Crystal, Space group, Case, Functional, Remark, Result
Ba₂Ca₂P₂Se, No. 139, free carriers (electrons), r2SCAN+SOC, "The undoped crystal's own electrons and holes change the coefficient by 10 μV/K or more up to 10¹⁹ per cm³ at 900 K, and the second set's often at heavier doping and lower temperature too. Those values hang on the gap, and on giving electrons and holes the same relaxation time. r2SCAN usually makes a gap too narrow. HSE06 gives these bands a gap of 1.00 eV", Seebeck coefficient at 900 K (doping 1e+18 per cm³) -257 μV/K; Seebeck coefficient at 900 K (doping 1e+19 per cm³) -340 μV/K; Seebeck coefficient at 900 K (doping 1e+20 per cm³) -175 μV/K
HfMg₃Zn₄, No. 139, -, DFT-r2SCAN, -, "electrons per atom (filled shells, Hf 5d) 4.2; band centre from the Fermi level (filled shells, Hf 5d) -1.88 eV; electrons per atom (filled shells, Zn 3d) 10; band centre from the Fermi level (filled shells, Zn 3d) -7.47 eV"
As₂₃Cd₁₂Rh, No. 1, (1-30) slab, r2SCAN+rVV10, may be polar, surface energy 0.65 J/m2
Mg4Rh2IrAu, R-3m, -, MS2, doubtful: it includes the strain energy of another functional's geometry, formation energy -0.44 eV/atom
Hg₂PbSeTe₂, No. 139, -, MACE-MPA-0 (machine-learned potential), -, elastic constant C44 7.24 GPa; Poisson's ratio (Hill average) 0.342; longitudinal speed of sound in a polycrystal 2.292 km/s; transverse speed of sound in a polycrystal 1.122 km/s; elastic Debye temperature 120.6 K
Ag₂F₅Zn, No. 63, -, DFT-r2SCAN, -, mean Bader basin volume (Ag) 18.0 Å³; mean Bader basin volume (Zn) 9.0 Å³; mean Bader basin volume (F) 14.5 Å³
CaAc2Si2, P4/mbm, -, DFT-r2SCAN, -, states at Fermi level with spin-orbit coupling 0.26 per eV per atom
CoHfMoTi, No. 216, -, DFT-r2SCAN, -, largest spin moment within a sphere 0.82 μB